Calculated properties

According to HLE17, triclinic GeHg3O4 (No. 1) has a median energy of the optical transitions of 5.327 eV.
According to DFT (PBEsol), hexagonal O3Sb2 (No. 186) (at a pressure of 12 GPa) has a median energy of the optical transitions of 4.376 eV.